DFT results

When 6H-SiC(0001) contacted by PtTe2 is calculated with DFT (r2SCAN), the energy per unit interface area is 0.92 J/m^2. We ran DFT (r2SCAN) on β-Ga2O3(001) contacted by ZrSi2 and found that its energy per unit interface area is -0.61 J/m^2.